Calculated properties

Within r2SCAN, Sr2Pt3GaGe4 (P-4m2) is found to have a CIELAB lightness of 81, a CIELAB a* of -5, a b* (CIELAB color) of 9 and a CIELAB chroma of 10.
NaTa(AsO₄)₂ (C2/m) was studied in r2SCAN, where its effective mass of electrons equals 1.00 m₀.